* cubic MgCd₃Se₄ (space group P-43m): Boltzmann equation in r²SCAN+rVV10 r2SCAN Boltzmann-transport lattice thermal conductivity anisotropy (highest/lowest direction) at 300 K 1.00, lattice contribution to the thermal conductivity along the least conducting axis at 300 K, calculated by solving the BTE with the r²SCAN functional 4.73 W/m·K, mean relative phonon linewidth at 300 K (dispersion-corrected r2SCAN) 1.9 %, lattice thermal conductivity (κxx + κyy + κzz)/3 at 300 K (r2SCAN, BTE) 4.73 W/m·K
* tetragonal Cu₆ZnFe₂Ge₃S₁₂ (space group I-4): Boltzmann equation in r²SCAN (remark: without scattering by spins) r2SCAN Boltzmann-transport lattice thermal conductivity anisotropy (highest/lowest direction) at 300 K 1.05, lattice contribution to the thermal conductivity along the least conducting axis at 300 K, calculated by solving the BTE with the r²SCAN functional 6.90 W/m·K, r2SCAN direction-averaged lattice thermal conductivity κL at 300 K 7.13 W/m·K